Computed values

Calculations on Bi(0001) on LaInO3(001) (orthorhombic perovskite structure) with r²SCAN+rVV10 yield a spacing of 2.41 Å.
Measurements on Al2O3 (phase not stated) find an electronic permittivity of 3.1. Calculations on aluminium oxide (space group Pna2₁) with DFT (r2SCAN) yield a strongest Raman line of 744 cm-1, a strongest Raman line percent of area of 11, a strongest Raman line efficiency of 1.9 ×10⁻⁹ per cm per sr, a total Raman efficiency of 19 ×10⁻⁹ per cm per sr and a mean electronic permittivity of 3.03.
Calculations on Ru3Ni (space group P-6m2) with DFT (r2SCAN) yield a density of states within about 0.4 eV of the Fermi level of 0.998 states/eV per atom.
Calculations on ScTi₄N₅ (space group I4/mmm) with DFT (r2SCAN) yield a volume of 9.8 Å³ per atom.
Calculations on Cs₂KCu₂Cl₆ (space group C2/m) with hybrid DFT (HSE06) yield a sizes of the largest moments within atomic spheres (Cu) of 0.36 μB.
Calculations on Ca₂AgCu₃Sn₄ (space group P4̄m2) with DFT (r2SCAN) yield a density of states within about 0.4 eV of the Fermi level of 0.368 states/eV per atom.
Calculations on MgMnO₂ (space group R3̄m) (double counting: following, bands: pbesol, kelvin: 600) with PBEsol+DMFT at 600 K, paramagnetic yield a gap of the paramagnet by DMFT of 4.3 eV, a paramagnet's largest lasting local moment along one axis by DMFT of 4.85 μB and a largest instantaneous local moment along one axis by DMFT of 4.86 μB.
With r²SCAN+rVV10, we obtain for C₁₆H₈Br₂O₄ (space group C2/c) an electron mass (at 3° from c) of 1.9 m_e, an electron mass (along b) of 5.0 m_e and an electron mass (at 3° from the normal to the bc plane) of 13 m_e.
With DFT (r2SCAN), we obtain for RhPt3Ge2 (space group Pmc21) a resistivity times mean free path along worst axis of 35.5 ×10⁻¹⁶ Ω m².
With r²SCAN+rVV10, we obtain for CsLiBaI₄ (space group P2₁/m) an energy above hull of 22 meV/atom, a cohesive energy of 3.28 eV/atom, a density of 4.35 g/cm³ and a formation energy with spin-orbit coupling of -1.775 eV/atom.
Calculations on La2Zn2GeSn (space group P-6m2) with WC yield a volume of 24.0 Å³ per atom.
Calculations on In₃GaGe₄O₁₄ (space group R3̄m) with B3PW91 yield a theoretical band gap of 3.26 eV.